Computed values

r2SCAN+rVV10 predicts that CsNaPdSb₂ (Cmcm) has a field gradient Vzz (Cs) of -4.51 ×10²¹ V/m², a field gradient's asymmetry (Cs) of 0.56, a quadrupole coupling size (Cs) of 0.374 MHz, a highest NQR line (Cs) of 0.078 MHz, a field gradient Vzz (Na) of 0.63 ×10²¹ V/m² and a field gradient's asymmetry (Na) of 0.16.